At the SOGGA level, SnPAsO₆ [P312, No. 149] shows a lowest ω_opt(Γ) (< 0 if imaginary) of 68.99 cm^-1.
At the rVV10 level, C₁₆H₆S₆ [C2/c, No. 15] (under 6 GPa pressure) shows a lowest ω_opt(Γ) (< 0 if imaginary) of 41.27 cm^-1.
At the PET-MAD-S 1.6 (machine-learned potential) level, Hf3Pt2 [P-3m1] shows a lowest ω_opt(Γ) (< 0 if imaginary) of 55.41 cm^-1.
According to PBEsol, RePd₂ [Cmcm, No. 63] has a lowest ω_opt(Γ) (< 0 if imaginary) of 116.4 cm^-1.
According to r²SCAN, YCd₂SbO₆ [R3, No. 146] has a lowest ω_opt(Γ) (< 0 if imaginary) of 89.42 cm^-1, an average ε∞ of 4.175, an orientationally averaged refractive index in the long-wavelength limit of 2.043 and a Δn (ne − no) of -0.054.
At the PET-OMat-S (machine-learned potential) level, TaCr₂Mn [F4̄3m, No. 216] ((111) biaxial strain, ε∥ = +2.4%, ε⊥ = 0) shows a lowest ω_opt(Γ) (< 0 if imaginary) of 202.2 cm^-1.
At the r²SCAN level, BeSe2 [Pa-3] shows a lowest ω_opt(Γ) (< 0 if imaginary) of 109.8 cm^-1 and a Δn (ne − no) of 0.000.
According to PET-OMAD-S (machine-learned potential), Zr₃NiO [Cmcm, No. 63] (-0.75% biaxial strain parallel to (010)) has a lowest ω_opt(Γ) (< 0 if imaginary) of 104.9 cm^-1.
At the r²SCAN level, D019 Fe₃Ga shows a lowest ω_opt(Γ) (< 0 if imaginary) of 91.46 cm^-1.
At the HSE06 level, MgZn₃Se₂STe [Cm, No. 8] shows a lowest ω_opt(Γ) (< 0 if imaginary) of 68.61 cm^-1.
At the HSE06 level, YPt₅Al₂ [I4/mmm, No. 139] shows a lowest ω_opt(Γ) (< 0 if imaginary) of 74.96 cm^-1.
At the PBEsol level, Cd3ZnS4 [P-43m] (at 3 GPa) shows a lowest ω_opt(Γ) (< 0 if imaginary) of 47.88 cm^-1, a directionally averaged lattice thermal conductivity κL at 300 K of 7.442 W/mK and a directionally averaged lattice thermal conductivity at 300 K without isotope scattering of 7.726 W/mK.
At the PBEsol level, ZnIn₂ZrN₄ [I4̄, No. 82] shows a lowest ω_opt(Γ) (< 0 if imaginary) of 127.1 cm^-1, an average ε∞ of 7.335 and an orientationally averaged refractive index in the long-wavelength limit of 2.708.
According to PBEsol, GaSiCN [P3m1, No. 156] has a lowest ω_opt(Γ) (< 0 if imaginary) of 194.0 cm^-1, a directionally averaged lattice thermal conductivity κL at 300 K of 196.7 W/mK, a lattice thermal conductivity κ⊥ (normal to c) at 300 K of 211.6 W/mK, a lattice contribution to the c-axis thermal conductivity at 300 K of 166.8 W/mK and a directionally averaged lattice thermal conductivity at 300 K without isotope scattering of 214.0 W/mK.
At the PET-OMat-S (machine-learned potential) level, Co₄Ni [Immm, No. 71] (+2.4% biaxial strain parallel to (100)) shows a lowest ω_opt(Γ) (< 0 if imaginary) of 107.6 cm^-1.
According to r²SCAN, CdAl4As4S [R3m] (+1.5% biaxial strain in the (0001) plane) has a lowest ω_opt(Γ) (< 0 if imaginary) of 42.46 cm^-1, a directionally averaged lattice thermal conductivity κL at 300 K of 19.39 W/mK, a lattice thermal conductivity κ⊥ (normal to c) at 300 K of 25.28 W/mK and a directionally averaged lattice thermal conductivity at 300 K without isotope scattering of 19.63 W/mK.